DFT results

When orthorhombic BaSrZr₂O₆ [Imm2, orthorhombic] is calculated with rigid-ion Morse (force field), the volume of the conventional unit cell is 290.5 Å³ and the number of formula units Z is 2.
We ran rVV10 on orthorhombic Fr₂CuAgTiS₄ [C222, orthorhombic] and found that its cell volume V is 495.8 Å³ and its number of atoms in the cell is 18.
When rhombohedral MoZn₃Ga₃ [R3̄m, rhombohedral] is calculated with DFT-PBEsol, the unit cell volume (hexagonal axes, 21 atoms) is 330.6 Å³.
We ran hybrid DFT (HSE06) on monoclinic SnTaSbO₆ [C2, monoclinic] and found that its cell volume V is 463.6 Å³, its number of atoms in the cell is 36 and its volume per atom is 12.88 Å³.
When tetragonal Na₂Ba₂Ta₃O₁₀ [I4/mmm, tetragonal] is calculated with DFT (r2SCAN), the cell volume is 459.7 Å³ and the number of atoms in the cell is 34.
We ran PET-MAD-S 1.6 (machine-learned potential) on orthorhombic BaCaAg₂Si₂ [Pmm2, orthorhombic] and found that its cell volume V is 152.6 Å³ and its number of formula units Z is 1.
We ran DFT (r2SCAN) on trigonal rubidium lutetium double phosphate [P3̄, trigonal] and found that its cell volume V is 663.6 Å³, its number of formula units Z is 3 and its volume per atom is 15.80 Å³.
We ran DFT-PBEsol on MgCd2SeTe2 [Imm2] and found that its volume of the conventional unit cell is 378.4 Å³, its number of atoms in the cell is 12 and its volume per atom is 31.53 Å³.
We ran vdW-DF3-opt2 on rhombohedral PtPd₃Ga₄ [R3, rhombohedral] and found that its unit cell volume (hexagonal axes) is 357.7 Å³ and its number of atoms in the cell is 24.
We ran PET-OMat-S (machine-learned potential) on Ti4CuAl [P4/mmm] and found that its volume of the unit cell (6 atoms) is 96.39 Å³.
We ran rev-vdW-DF2 on NbSn4S8Se2 [C2/m] and found that its unit cell volume is 694.4 Å³ and its number of atoms in the cell is 30.
When trigonal SrZnMnF₆ [P312, trigonal] is calculated with r2SCAN+U, the cell volume is 132.4 Å³ and the number of formula units Z is 1.
When tetragonal In₂PAs [P4̄m2, tetragonal] is calculated with DFT (r2SCAN), the conventional cell volume is 108.3 Å³ and the number of formula units Z is 1.
We ran rev-vdW-DF2 on TiSnTe4 [P2/m] and found that its volume of the conventional unit cell (6 atoms) is 179.0 Å³.
We ran DFT (r2SCAN) on YNiCd [P-62m] and found that its unit cell volume is 178.0 Å³, its number of atoms in the cell is 9 and its volume per atom is 19.78 Å³.
We ran DFT-PBEsol on tetragonal CaZn₃Ge [P4mm, tetragonal] and found that its unit cell volume is 90.80 Å³ and its number of formula units Z is 1.
When orthorhombic LaMnAl₄ [Pmma, orthorhombic] is calculated with DFT-PBEsol, the volume of the unit cell is 219.6 Å³ and the number of atoms in the cell is 12.
When L1₁-ordered PtCu is calculated with DFT-PBE, the cell volume (hexagonal axes) is 84.25 Å³, the number of atoms in the cell is 6 and the volume per atom is 14.04 Å³.
We ran hybrid DFT (HSE06) on cubic Ta₃Ni [Pm3̄n, cubic] and found that its cell volume is 129.4 Å³ and its number of formula units Z is 2.
We ran PET-OMATPES (a learned potential that was trained on r2SCAN), at its own relaxed structure and not DFT's on tetragonal ScAu₂ [I4/mmm, tetragonal] and found that its unit cell volume (Z = 2) is 110.2 Å³.
We ran r2SCAN+rVV10 on NaBiO2 [Fdd2] and found that its unit cell volume (32 atoms) is 479.7 Å³ and its volume per atom is 14.99 Å³.
We ran DFT (r2SCAN) on monoclinic MgMnAu₆ [C2/m, monoclinic] and found that its unit cell volume (Z = 2) is 274.1 Å³.
When rhombohedral Ni₄GaGe₃ [R3, rhombohedral] is calculated with SevenNet-l3i5 (machine-learned potential), the volume of the conventional unit cell (hexagonal axes, 24 atoms) is 310.7 Å³.
When orthorhombic Co₆RhNi [Pmm2, orthorhombic] is calculated with MACE-MPA-0 (machine-learned potential), the unit cell volume (Z = 1) is 91.55 Å³.